Within SevenNet-0 (machine-learned potential), SnHfSr2O6 (P4/mmm, tetragonal) is found to have a unit-cell volume (Z = 1) of 140.5 Å³.

Within PET-MAD-S 1.6 (machine-learned potential), Y5AgSe2S2 (C2/m) is found to have a unit cell volume (Z = 2) of 467.3 Å³ and a volume per atom of 23.37 Å³.

Within r2SCAN meta-GGA, FeRu2Si (R-3m, rhombohedral) is found to have a unit-cell volume (hexagonal axes) of 304.6 Å³, a number of atoms in the cell of 24 and a volume per atom of 12.69 Å³.

TiZrSr2O6 (I4/m, tetragonal) was studied in rigid-ion Morse (force field), where its volume of the unit cell equals 262.0 Å³, its number of formula units Z equals 2 and its volume per atom equals 13.10 Å³.

Within DFT (PBE), Au2EuNa2 (P-3m1, trigonal) is found to have a volume of the unit cell of 140.8 Å³ and a number of atoms in the cell of 5.

PdNi2Pt4Fe (Pm, monoclinic) was studied in r2SCAN meta-GGA, where its unit cell volume equals 111.7 Å³, its number of atoms in the cell equals 8 and its volume per atom equals 13.97 Å³.

Within MACE-MPA-0 (machine-learned potential), Ta3SbS10 (P4mm, tetragonal) is found to have a unit cell volume of 541.4 Å³ and a number of atoms in the cell of 14.

MgCd3S2Se2 (P3m1) was studied in PBEsol+D3, where its cell volume V (8 atoms) equals 200.6 Å³.

Hg4Se3S (Cm) was studied in PET-MAD-S 1.6+D3(BJ) (machine-learned potential), where its volume of the conventional unit cell equals 855.6 Å³ and its number of formula units Z equals 4.

rock-salt CsF (Fm-3m) was studied in rVV10, where its conventional cell volume equals 214.3 Å³ and its number of formula units Z equals 4.

Within r2SCAN meta-GGA, LaPd2Ge2 (I4/mmm) is found to have a volume of the unit cell of 194.6 Å³ and a number of formula units Z of 2.

low cristobalite (SiO2) was studied in r2SCAN meta-GGA, where its unit-cell volume (Z = 4) equals 172.7 Å³ and its volume per atom equals 14.39 Å³.

CrB4 (Immm, orthorhombic) was studied in SevenNet-l3i5 (machine-learned potential), where its volume of the unit cell (Z = 2) equals 74.34 Å³.

ordered AgBr0.5I0.75Cl0.75 (Cm, monoclinic) was studied in r²SCAN+D3(BJ), where its volume of the conventional unit cell equals 687.4 Å³ and its number of atoms in the cell equals 24.

Within r2SCAN meta-GGA, GaHf2 (I4/mmm, tetragonal) is found to have a conventional cell volume (Z = 2) of 118.5 Å³.

Within r²SCAN+rVV10, Cd2SrBa2As4 (C2/m, monoclinic) is found to have a unit cell volume of 510.1 Å³, a number of formula units Z of 2 and a volume per atom of 28.34 Å³.